Computed values

* potassium iron fluoride K2FeF5 in #12: DFT-PBE unit cell volume 510.4 Å³, number of atoms in the cell 32
* Fe-Co compound Fe9Co7 in #221: DFT-PBE unit cell volume 184.0 Å³, number of formula units Z 1
* scandium nickel rhodium boride Sc2Ni3Rh3B4 in #65: DFT-HSE06 unit cell volume (Z = 2) 274.6 Å³
* Y3BiO4Se2 in #38: DFT-HSE06 unit cell volume (Z = 2) 354.1 Å³, volume per atom 17.70 Å³
* titanium tantalum aluminum carbide Ti3TaAl2C2 in #156: r2SCAN+D3(BJ)-ATM+SOC unit cell volume 110.3 Å³, number of formula units Z 1
* yttrium gallium aluminum nitride Y4Ga3AlN8 in #156: PET-OMat-S (machine-learned potential) unit cell volume 237.6 Å³, number of atoms in the cell 16
* ruthenium niobium nitride Ru2Nb3N5 in #166: DFT-PBE unit cell volume (hexagonal axes, Z = 3) 313.3 Å³
* NaCo3F7 in C2/c: PBE+U unit cell volume 557.9 Å³, number of formula units Z 4
* Sr-La compound SrLa7 in #71: PET-OMAD-S (machine-learned potential) (remark: doubtful: it relaxed to a cell whose proportions differ from the given one's by over 8%) unit cell volume 571.9 Å³, number of atoms in the cell 16, volume per atom 35.75 Å³
* tin oxide SnO2 in #164: DFT (LDA) unit cell volume 37.84 Å³, number of atoms in the cell 3
* Pd12TeSeS2 in Imm2: DFT-r2SCAN (remark: doubtful: it relaxed to a cell whose proportions differ from the given one's by over 8%) unit cell volume 533.4 Å³, number of formula units Z 2
* Al3N2Sb in #156: DFT-r2SCAN unit cell volume (12 atoms) 188.7 Å³, volume per atom 15.72 Å³
* Bi2O2ClBr in #99: r2SCAN+D3(BJ) unit cell volume 118.5 Å³, number of formula units Z 1
* Ga3Al3P2As4 in #156: DFT-PBEsol unit cell volume (12 atoms) 263.1 Å³
* Zr2AlC in R-3m: DFT-r2SCAN unit cell volume (hexagonal axes, Z = 3) 207.5 Å³
* CdZn4Te5 in I-4m2: PET-OMAD-S (machine-learned potential) unit cell volume 583.6 Å³, number of atoms in the cell 20
* magnesium cadmium zinc telluride Mg2CdZnTe4 in #25: WC unit cell volume (8 atoms) 256.5 Å³
* Au-Al compound Au3Al in #69: PET-MAD-S 1.6 (machine-learned potential) unit cell volume 268.4 Å³, number of atoms in the cell 16, volume per atom 16.77 Å³
* BaLuHO2 in #144: HSEsol unit cell volume (Z = 6) 459.9 Å³, volume per atom 15.33 Å³
* lanthanum palladium germanide LaPd2Ge2 in #139: SevenNet-l3i5 (machine-learned potential) unit cell volume 198.7 Å³, number of atoms in the cell 10
* Mg2SiSe4 in #227: PET-OMat-S (machine-learned potential) unit cell volume (56 atoms) 1274 Å³
* Ga4PBi3 in #160: PET-MAD-S 1.6 (machine-learned potential) unit cell volume (hexagonal axes) 696.9 Å³, number of formula units Z 3
* Pt-Cu-Ag compound PtCu6Ag in #123: DFT-r2SCAN unit cell volume 101.7 Å³, number of formula units Z 1, volume per atom 12.71 Å³
* β-Nb2C: DFT-PBEsol unit cell volume 123.7 Å³, number of atoms in the cell 9